Calculated properties

| Compound | Symmetry | Theory | Result |
|---|---|---|---|
| Cr4SbSe8 | R-3m | r2SCAN meta-GGA | Cr-3d N(E<sub>F</sub>) per eV per Cr atom 0.33; Sb-5s N(E<sub>F</sub>) per eV per Sb atom 0.027; Sb-5p N(E<sub>F</sub>) per eV per Sb atom 0.094; Se-4p N(E<sub>F</sub>) per eV per Se atom 0.45 |
| CaYPt2 | P4/mmm | r2SCAN meta-GGA | Ca-3d N(E<sub>F</sub>) per eV per Ca atom 0.29; Y-4d N(E<sub>F</sub>) per eV per Y atom 0.51; Pt-5d N(E<sub>F</sub>) per eV per Pt atom 0.14 |
| Ti4C2BiS | P-6m2 | r2SCAN meta-GGA | Ti-3d N(E<sub>F</sub>) per eV per Ti atom 0.76; C-2p N(E<sub>F</sub>) per eV per C atom 0.036; Bi-6s N(E<sub>F</sub>) per eV per Bi atom 0.025; Bi-6p N(E<sub>F</sub>) per eV per Bi atom 0.33; S-3p N(E<sub>F</sub>) per eV per S atom 0.032 |
| Sr2Co4GaSi3 | P4mm | r2SCAN meta-GGA | Sr-4d N(E<sub>F</sub>) per eV per Sr atom 0.23; Co-3d N(E<sub>F</sub>) per eV per Co atom 0.48; Ga-4s N(E<sub>F</sub>) per eV per Ga atom 0.037; Ga-4p N(E<sub>F</sub>) per eV per Ga atom 0.26; Si-3p N(E<sub>F</sub>) per eV per Si atom 0.22 |
| cubic GaRhRuTi | F-43m, no. 216 | r2SCAN meta-GGA | Ti-3d N(E<sub>F</sub>) per eV per Ti atom 0.041; Ru-4d N(E<sub>F</sub>) per eV per Ru atom 0.11; Rh-4d N(E<sub>F</sub>) per eV per Rh atom 0.092; Ga-4s N(E<sub>F</sub>) per eV per Ga atom 0.00; Ga-4p N(E<sub>F</sub>) per eV per Ga atom 0.009 |
| orthorhombic Au<sub>2</sub>CuSr<sub>2</sub> | Immm, no. 71 | r2SCAN meta-GGA | Sr-4d N(E<sub>F</sub>) per eV per Sr atom 0.57; Cu-3d N(E<sub>F</sub>) per eV per Cu atom 0.076; Au-5d N(E<sub>F</sub>) per eV per Au atom 0.056 |
| SrCaZn2Ge2 | P-3m1 | r2SCAN meta-GGA | Sr-4d N(E<sub>F</sub>) per eV per Sr atom 0.24; Ca-3d N(E<sub>F</sub>) per eV per Ca atom 0.13; Zn-3d N(E<sub>F</sub>) per eV per Zn atom 0.002; Ge-4s N(E<sub>F</sub>) per eV per Ge atom 0.001; Ge-4p N(E<sub>F</sub>) per eV per Ge atom 0.056 |
| hexagonal MgSrZn<sub>2</sub> | P6<sub>3</sub>/mmc, no. 194 | r2SCAN meta-GGA | Sr-4d N(E<sub>F</sub>) per eV per Sr atom 0.86; Zn-3d N(E<sub>F</sub>) per eV per Zn atom 0.005 |
| Sr4Pd4Si3 | C2/c | r2SCAN meta-GGA | Sr-4d N(E<sub>F</sub>) per eV per Sr atom 0.30; Pd-4d N(E<sub>F</sub>) per eV per Pd atom 0.23; Si-3p N(E<sub>F</sub>) per eV per Si atom 0.54 |
| orthorhombic Co<sub>2</sub>Ga<sub>3</sub>Zr<sub>3</sub> | Cmcm, no. 63 | r2SCAN meta-GGA | Zr-4d N(E<sub>F</sub>) per eV per Zr atom 0.67; Co-3d N(E<sub>F</sub>) per eV per Co atom 0.76; Ga-4s N(E<sub>F</sub>) per eV per Ga atom 0.019; Ga-4p N(E<sub>F</sub>) per eV per Ga atom 0.26 |
| orthorhombic Mg<sub>5</sub>Pt<sub>6</sub>Ta | Cmmm, no. 65 | r2SCAN meta-GGA | Ta-5d N(E<sub>F</sub>) per eV per Ta atom 0.91; Pt-5d N(E<sub>F</sub>) per eV per Pt atom 0.21 |
| HfNi7P2 | I4/mmm | r2SCAN meta-GGA | Hf-5d N(E<sub>F</sub>) per eV per Hf atom 0.12; Ni-3d N(E<sub>F</sub>) per eV per Ni atom 0.39; P-3p N(E<sub>F</sub>) per eV per P atom 0.32 |
| monoclinic FeIn<sub>2</sub>La<sub>8</sub> | C2/m, no. 12 | r2SCAN meta-GGA | La-5d N(E<sub>F</sub>) per eV per La atom 0.87; La-4f N(E<sub>F</sub>) per eV per La atom 0.11; Fe-3d N(E<sub>F</sub>) per eV per Fe atom 0.57; In-5s N(E<sub>F</sub>) per eV per In atom 0.015; In-5p N(E<sub>F</sub>) per eV per In atom 0.24 |
| tetragonal Ag<sub>2</sub>AlMnTe<sub>4</sub> | I-4, no. 82 | r2SCAN+rVV10 | Ag-4d N(E<sub>F</sub>) per eV per Ag atom 0.18; Mn-3d N(E<sub>F</sub>) per eV per Mn atom 0.21; Al-3p N(E<sub>F</sub>) per eV per Al atom 0.034; Te-5s N(E<sub>F</sub>) per eV per Te atom 0.004; Te-5p N(E<sub>F</sub>) per eV per Te atom 0.59 |
| trigonal Fe<sub>2</sub>O<sub>9</sub>ScSr<sub>3</sub> | P-3m1, no. 164 | r2SCAN+U | Sr-4d N(E<sub>F</sub>) per eV per Sr atom 0.004; Fe-3d N(E<sub>F</sub>) per eV per Fe atom 0.20; Sc-3d N(E<sub>F</sub>) per eV per Sc atom 0.054; O-2p N(E<sub>F</sub>) per eV per O atom 0.21 |
| monoclinic Bi<sub>2</sub>LaRh<sub>2</sub> | P2<sub>1</sub>/m, no. 11 | r2SCAN meta-GGA | La-5d N(E<sub>F</sub>) per eV per La atom 0.67; La-4f N(E<sub>F</sub>) per eV per La atom 0.11; Rh-4d N(E<sub>F</sub>) per eV per Rh atom 0.64; Bi-6s N(E<sub>F</sub>) per eV per Bi atom 0.051; Bi-6p N(E<sub>F</sub>) per eV per Bi atom 0.41 |